Computed values

| formula | symmetry | theory | result |
|---|---|---|---|
| monoclinic Yb5Co4Si14 | P2_1/c, #14 | r²SCAN | magnetisation 0.001 T; spin polarisation at Fermi level 17 % |
| cubic Ba2AmRuO6 | Fm-3m, #225 | r²SCAN | magnetisation 0.23 T; spin polarisation at Fermi level 100 % |
| TiMnFeSi | F-43m | r²SCAN | magnetisation 0.25 T; spin polarisation at Fermi level -98 % |
| FePd14Al | P4/mmm | r²SCAN | magnetisation 0.32 T; spin polarisation at Fermi level -43 % |
| Sc3Zr2Al | Cmmm | r²SCAN | magnetisation 0.060 T; spin polarisation at Fermi level 31 % |
| YbMo6S8 | R-3 | r²SCAN | magnetisation 0.025 T; spin polarisation at Fermi level -42 % |
| monoclinic Rb3ThPu2Se6 | C2/m, #12 | r²SCAN+rVV10 | magnetisation 0.33 T; spin polarisation at Fermi level 100 % |
| cubic ScTaFeCo | F-43m, #216 | r²SCAN | magnetisation 0.22 T; spin polarisation at Fermi level 71 % |
| monoclinic Rb3Na2OsO6 | C2/m, #12 | r²SCAN | magnetisation 0.062 T; spin polarisation at Fermi level 100 % |
| orthorhombic PuTe3 | Cmcm, #63 | r²SCAN+rVV10 | magnetisation 0.46 T; spin polarisation at Fermi level 54 % |
| NiRhIr2 | I-4m2 | r²SCAN | magnetisation 0.26 T; spin polarisation at Fermi level -12 % |
| cubic TiVRuSn | F-43m, #216 | r²SCAN | magnetisation 0.55 T |
| tetragonal Nb2CrMn | P4/mmm, #123 | r²SCAN | magnetisation 0.12 T; spin polarisation at Fermi level -38 % |
| monoclinic EuMgSi2O6 | C2/c, #15 | r²SCAN | magnetisation 0.71 T |
| Ti2PdAuAl2 | P-6m2 | r²SCAN | magnetisation 0.23 T; spin polarisation at Fermi level 4 % |
| Sc2FeZn | P4/mmm | r²SCAN | magnetisation 0.20 T; spin polarisation at Fermi level -25 % |